Calculated properties

Within HSE, Ca<sub>2</sub>Ni<sub>3</sub>PtAs<sub>4</sub> (P-4m2) is found to have a calculated E<sub>gap</sub> of 0.00 eV.